Calculated properties

Crystal, Space group, Case, experimental value, Theory, Result
orthorhombic LaYInSn, "Amm2, No. 38", -, -, r2SCAN, average interband ε₂ between 800 and 2500 nm 16
rhombohedral La5Y3P8, "R-3m, No. 166", -, -, r2SCAN+rVV10, interband contribution to ε2 at 0.5 eV 7.4; interband contribution to ε2 at 0.75 eV 10; interband contribution to ε2 at 1 eV 9.8; interband contribution to ε2 at 1.25 eV 9.0; interband contribution to ε2 at 1.5 eV 8.7; interband contribution to ε2 at 2 eV 8.8
monoclinic Tl3YBi2Te6, "C2/m, No. 12", -, -, r2SCAN+rVV10, Vzz at the Y nucleus 0.69 ×10²¹ V/m²; EFG asymmetry (Y) 0.49; Vzz at the Bi nucleus -4.97 ×10²¹ V/m²; EFG asymmetry (Bi) 0.12; unsigned quadrupole coupling constant (QCC) of Bi 50.7 MHz; highest Bi NQR frequency 8.43 MHz
tetragonal CuGa2Al2Sb3Te2(001) surface, "I-4m2, No. 119", -, -, r2SCAN, surface energy per unit area 0.30 J/m2
film of BiOI(001) on c-BN(100), -, -, -, r2SCAN+rVV10, work of separation (WoS) 0.293 J/m2; minimum atom–atom distance between film and substrate 3.30 Å; interface dipole barrier -0.118 eV
dhcp Sm, "P63/mmc, No. 194", -, "Sm (α, R-3m): density 7520 kg/m³ (293 K)", r2SCAN, mass density 7.38 g/cc
GdPdCd, P-62m, -, -, r2SCAN, reflectivity (450 nm) 43 %; reflectivity (550 nm) 54 %; reflectivity (633 nm) 57 %; reflectivity (650 nm) 57 %
BaBi2B4O10, P21/c, "(010) surface, ending in O (out of BaBO2) over half a plane of O, O, BaBO (out of BaBO2) and B, from the bulk band edges", -, HSE06, conduction band minimum below the vacuum level 2.82 eV
wolframite-type MgWO4, -, Mg_W defect, -, DD-RSH-CAM, (+3/+4) defect level above the top of the valence band 1.75 eV; (+3/+4) defect level below the bottom of the conduction band 4.41 eV; (+1/+3) defect level above the top of the valence band 1.98 eV; (+1/+3) defect level below the bottom of the conduction band 4.18 eV; (−2/−1) defect level above the top of the valence band 2.60 eV; (−2/−1) defect level below the bottom of the conduction band 3.57 eV
monoclinic Y4Co2Zn3, "P2/m, No. 10", -, -, r2SCAN, modulus of rigidity 29.2 GPa; Young's modulus E 76.0 GPa; Poisson ratio (ν) 0.30; mass density 5.98 g/cc; K 64.7 GPa; universal anisotropy factor AU 0.58
orthorhombic Li2MgBr4, "Cmmm, No. 65", -, -, r2SCAN, "bromine 4p occupation number per atom 5.7; bromine 4p band centre (filled states only, valence band top at zero) -1.31 eV"
rhombohedral KB2NbO6, "R-3, No. 148", -, -, r2SCAN+D3(BJ), "one-third of the trace of the high-frequency dielectric tensor 3.421; n_avg (long-wavelength limit, mean over directions) 1.849; ne − no -0.324"
rhombohedral MgPt2Al4, "R-3m, No. 166", -, -, PBEsol, volume 15.9 Å^3/atom
tetragonal Cu2GaAsSe4, "I-42m, No. 121", -, -, r2SCAN, Cu–Se nearest-neighbor distance 2.40 Å; Ga–Se nearest-neighbor distance 2.44 Å; As–Se nearest-neighbor distance 2.63 Å
monoclinic SrAsP2, "Cm, No. 8", -, -, PBEsol, R(589 nm) 42.07 %; index of refraction at 589 nm 4.172; k at 589 nm 1.435; index of refraction at 193 nm 1.594; k at 193 nm 2.451
orthorhombic NaSCN, "Pnma, No. 62", -, -, r2SCAN, highest lattice vibrational frequency 2139 cm-1; highest long-wavelength LO phonon frequency ωLO 2139 cm-1; mean vibrational frequency 416 cm-1; Debye characteristic temperature from the first moment of the phonon spectrum 798 K; largest phonon band gap 1283 cm-1; zero-point energy (ZPE) 77.3 meV atom⁻¹